DFT results

crystal	symmetry	functional	result
cubic K₃SbS₄	I4̄3m	r2SCAN	conventional cell volume (16 atoms) 467.2 Å³
cubic NiPd₃Al₄Pb₄	P4̄3m	EAM (force field)	unit cell volume (Z = 1) 277.3 Å³
tetragonal ThAs₂	P4/nmm	r2SCAN	conventional cell volume 145.4 Å³; number of atoms in the cell 6
orthorhombic Mg₃V₂O₈	Cmce	LDA	unit cell volume 562.5 Å³; number of formula units Z 4; volume per atom 10.82 Å³
orthorhombic ordered Ta₀.₅Nb₀.₅Si₀.₅Ge₀.₅	Pmm2	AM05	unit cell volume (4 atoms) 64.02 Å³; volume per atom 16.00 Å³
trigonal Ta₂WSi₃C₆	P3m1	vdW-DF3-opt1	unit-cell volume 144.0 Å³; number of formula units Z 1; volume per atom 12.00 Å³
trigonal Si₃H	P3̄m1	rev-vdW-DF2	cell volume V 144.8 Å³; number of atoms in the cell 8
orthorhombic SbSBr	Pnma	LAK	unit cell volume (12 atoms) 350.0 Å³